When SiGe [P3m1] is calculated with PET-OMat-S (machine-learned potential), the volume of the conventional unit cell is 219.6 Å³ and the number of formula units Z is 5. We ran PBE on Ag3PS3 [R3c] and found that its volume of the conventional unit cell (hexagonal axes) is 933.4 Å³ and its number of formula units Z is 6. When villiaumite (NaF) is calculated with PBEsol, the volume of the conventional unit cell (Z = 4) is 100.3 Å³ and the volume per atom is 12.53 Å³. We ran PBE on PbCO4 [P4/nbm] and found that its volume of the conventional unit cell is 139.3 Å³, its number of formula units Z is 2 and its volume per atom is 11.61 Å³. We ran r2SCAN on YSc2S3 [P-3m1] and found that its volume of the conventional unit cell (Z = 1) is 113.0 Å³ and its volume per atom is 18.83 Å³. When AlB4N3P2 [R3m] is calculated with GFN1-xTB (tight binding), the volume of the conventional unit cell (hexagonal axes, Z = 3) is 284.9 Å³. When La2YNbO7 [Ama2] is calculated with MACE-MPA-0 (machine-learned potential), the volume of the conventional unit cell (44 atoms) is 642.9 Å³ and the volume per atom is 14.61 Å³. When Hf4Sb2AsP [P-3m1] is calculated with OFR2, the volume of the conventional unit cell (8 atoms) is 165.5 Å³.